Calculated properties

formula; space group; method; remark; result
Rb2TcI2Br4; C2/m; r²SCAN+rVV10; -; "unit cell volume (Z = 2) 618.3 Å³; volume per atom 34.35 Å³"
Zr₃TiO₈; #121; rigid-ion Morse (force field); -; "conventional cell volume 268.8 Å³; number of formula units Z 2"
Ra₂P₂PoS₅; #2; r²SCAN+D4; -; "unit cell volume 575.0 Å³; number of formula units Z 2"
Ba2GaSnN; P21/m; r²SCAN+rVV10; -; "cell volume V 290.3 Å³; number of formula units Z 2; volume per atom 29.03 Å³"
indium orthotantalate (InTaO₄); #109; r²SCAN+D3(BJ); -; volume of the unit cell (Z = 4) 293.6 Å³
Hf₂PtCu; #225; r2SCAN; -; cell volume (Z = 4) 280.6 Å³
V₂MoO₇; #4; r²SCAN+U+rVV10; -; "volume of the conventional unit cell (80 atoms) 840.0 Å³; volume per atom 10.50 Å³"
NbIrCoNi; #47; PBEsol; -; "volume of the conventional unit cell 51.15 Å³; number of atoms in the cell 4"
Mo3AlC2; P63/mmc; r2SCAN; -; unit cell volume (Z = 2) 149.1 Å³
Mn₂BrCl₃; #4; r²SCAN+U; -; "unit cell volume 286.0 Å³; number of formula units Z 2; volume per atom 23.83 Å³"
MgSnO₂; #29; r²SCAN+rVV10; -; "volume of the conventional unit cell 254.6 Å³; number of atoms in the cell 16; volume per atom 15.91 Å³"
HfPtSi; F-43m; PBE; -; unit cell volume (Z = 4) 227.8 Å³
Hf₃RhAu₂Al₃; #189; r2SCAN; -; volume of the unit cell (Z = 1) 159.1 Å³
KCo₄Ga₆; #65; r2SCAN; -; "conventional cell volume 376.6 Å³; number of atoms in the cell 22; volume per atom 17.12 Å³"
Lu₂HfO₅; #2; r2SCAN; -; "volume of the conventional unit cell (Z = 4) 411.8 Å³; volume per atom 12.87 Å³"
MnAsSiO; #51; PET-OMat-S (machine-learned potential); "not the ground state; doubtful: it relaxed to a cell whose proportions differ from the given one's by over 8%"; cell volume V (Z = 2) 125.7 Å³